Computed values

Calculations on Al$_4$Mo$_2$Zr (I4/mmm) with r2SCAN with the coupling to phonons yield a r2SCAN electronic specific heat coefficient γ, including any spin-orbit correction of 9.03 mJ/(mol K²).